Computed values

Compound; Symmetry; Theory; Remark; Result
HfZr2VSe8; P2/m; LDA; another spin order may be lower; net magnetic moment 1.11 μB per formula unit
Cu2Zn; Fm-3m; r²SCAN; -; magnetic moment 0.00 μB per formula unit
NaNdZr2O6; Fm-3m, No. 225; WC; another spin order may be lower; total magnetic moment 3.01 μB per formula unit
ScInSi2Te6; R3; r²SCAN; -; total magnetic moment per formula unit 0.00 μB
Na2HfGeO5; P4/nmm; r2SCAN+rVV10; -; total magnetic moment per formula unit 0.00 μB
Pa2USn; I4/mcm, No. 140; r²SCAN; -; net moment 0.00 μB/formula unit
PuNi3; Pm-3m, No. 221; r2SCAN-L; "doubtful; another spin order may be lower"; net moment 4.39 μB/formula unit
Cs2OsCl6; Fm-3m, No. 225; AM05; -; magnetic moment per formula unit 2.00 μB
Mg2FeIrGe2; Ibam; r²SCAN; -; total spin moment 0.00 μB per formula unit
CuIn2PSe2; I-4m2; HSE06+D3; -; magnetic moment 0.00 μB per formula unit
RaBa3Ta2O9; P3, No. 143; r²SCAN; -; magnetic moment 0.00 μB/formula unit
AgNbWO6; F-43m, No. 216; r2SCAN+U; -; magnetic moment per formula unit 0.00 μB
cubic Rb2S; -; r2SCAN+rVV10; -; net magnetic moment per f.u. 0.00 μB
Bi4Te3S3; R3m, No. 160; r2SCAN+rVV10; -; net magnetic moment 0.00 μB/formula unit
FeV2O6; P42nm; r2SCAN+U; -; magnetic moment 0.00 μB per formula unit
Ca2Rh2Al; Immm, No. 71; r²SCAN; -; total magnetic moment per formula unit 0.00 μB
BaHgCdSb2; Pnma, No. 62; r²SCAN; -; magnetic moment per formula unit 0.00 μB
RuPd2Pt6; Immm, No. 71; PBEsol; "doubtful; another spin order may be lower"; total magnetic moment 1.80 μB/formula unit
Sr3AsP2; P-62m, No. 189; r2SCAN+rVV10; -; magnetic moment 0.00 μB/formula unit
GdU2SbO4; P4/mmm, No. 123; r²SCAN; -; total magnetic moment 0.00 μB/formula unit
V16Zn5Ga3C6; P-6m2; r²SCAN; the magnetic order is undecided; net magnetic moment 0.34 μB/formula unit
Na3NbO4; C2/m, No. 12; r2SCAN+rVV10; -; magnetic moment 0.00 μB per formula unit
L10 NiFe; P4/mmm, No. 123; r2SCAN+rVV10; -; magnetic moment 3.52 μB/formula unit
Co2Pd2Ni5; C2/m, No. 12; HSE06; doubtful: it relaxed to a cell whose proportions differ from the given one's by over 8%; magnetic moment per formula unit 9.23 μB